1. GaSb/In0.75Al0.25As on GaSb(110): HSE06+SOC electron barrier from the first layer into the second -0.728 eV, hole barrier from the first layer into the second 0.669 eV, computed first layer's gap 0.593 eV, computed second layer's gap 0.535 eV
2. Mg0.25Zn0.75O/Mg0.375Zn0.625O on GaN(0001): HSE06+SOC electron barrier from the first layer into the second 0.183 eV, computed first layer's gap 3.02 eV, computed second layer's gap 3.33 eV
3. In0.4375Al0.5625As/In0.1875Al0.8125As on GaAs(001): HSE06+SOC electron barrier from the first layer into the second -0.036 eV, hole barrier from the first layer into the second 0.215 eV, computed first layer's gap 1.669 eV, computed second layer's gap 1.848 eV
4. junction between CdxMg1−xS (x = 0.625) and ZnxMg1−xSe (x = 0.8125), (001) orientation, at the in-plane lattice constant of ZnSe: HSE06+SOC electron barrier from the first layer into the second 0.422 eV, hole barrier from the first layer into the second -0.759 eV, computed first layer's gap 2.826 eV, computed second layer's gap 2.490 eV
5. junction between In0.375Al0.3125Ga0.3125P and AlxGa1−xAs (x = 0.6875), (001) orientation, at the in-plane lattice constant of In0.3125Al0.6875P: HSE06+SOC electron barrier from the first layer into the second 0.029 eV, hole barrier from the first layer into the second -0.339 eV, computed first layer's gap 2.175 eV, computed second layer's gap 1.864 eV
6. In0.5Ga0.5P/In0.4375Ga0.5625P on GaAs(001): HSE06+SOC electron barrier from the first layer into the second 0.0208 eV, hole barrier from the first layer into the second -0.00598 eV, computed first layer's gap 1.94 eV, computed second layer's gap 1.95 eV
7. junction between LaGaxY1−xO3 (x = 0.25) and SrHfO3, (001) orientation, at the in-plane lattice constant of BaHf0.25Ti0.75O3: a dielectric-dependent hybrid+SOC (remark: this method failed a lab check: barrier for electrons) electron barrier from the first layer into the second -0.495 eV